First-principles data

monoclinic Ta3SeS8 (P21/m) was studied in r2SCAN, from the optical spectrum, where its ħω_p (Drude) equals 2.17 eV.
Within r2SCAN+rVV10, triclinic Na7In3Se8 (P-1) is found to have a single-crystal elastic constant C45 of -2.2 GPa, a single-crystal elastic constant C46 of -3.2 GPa and a single-crystal elastic constant C56 of -2.7 GPa.
Within r2SCAN+rVV10, monoclinic Ru3P4 (Pm) is found to have a mean atomic volume of 14.1 Å^3/atom.
Within r2SCAN+rVV10, monoclinic Rb2LiUS4 (P2/m) is found to have a heat of formation of -1.57 eV atom⁻¹.
Within r2SCAN with HSE06 band edges, O vacancy in Mg2V2O7 (P-1) (site 2i at 0.32 0.26 0.23, in the growth that favours it most) (remark: further charges may be stable) is found to have a formation energy ΔE_f with the Fermi level at the center of the bandgap of 0.15 eV.
orthorhombic Na2CdTe2 (Ibam) was studied in the RPA on formation and cohesion (on r2SCAN's orbitals), where its cohesive energy in the random-phase approximation equals 2.37 eV atom⁻¹ and its formation energy in the random phase approximation equals -0.88 eV atom⁻¹.
Within r2SCAN+rVV10, a fcc Ag(100)/tetragonal ZrO2(001) stack is found to have a d_min (film–substrate) of 2.30 Å and an interface dipole of 0.119 eV.
tetragonal MgBeSe2 (I-42d) was studied in r2SCAN+rVV10, where its theoretical density equals 3.76 g cm⁻³, its decomposition energy ΔE_d (compound minus competing phases) equals 53 meV per atom and its energy of cohesion equals 3.93 eV atom⁻¹.